Simulation summary

[r2SCAN] orthorhombic MgCd₃Se₃Te (Pmm2), -0.5% equibiaxial strain in (001): longest Cd–X distance (X = first-shell neighbor) = 2.994 Å, strain along the (001) plane normal = 0.402 %